DFT results

formula, space group, case, method, remark, calculated band-gap energy [eV]
LiSr4GdAg6(AsO4)6, P-1, -, HSE, -, 3.1
CuPt3Cd8, Pm-3m, -, HISS, -, 0.0
Mg2CrI6, C2/m, -, HSE, -, 2.4
Ba5Se4Te, I4/m, on the lattice of Sr5Se4Te, HSE, -, 2.3
Ca4N2ClI(11-20), R-3m, 5.5 Å film, GGA-PBEsol, -, 0.7
MnH2, I4/mmm, at 15 GPa, r²SCAN, not the ground state, 0.0
Sr2CuO2F2, I4/mmm, -, DFT-LDA, -, 0.0
La2CdAsP3, P2_1, -, G0W0 with spin-orbit coupling, -, 0.4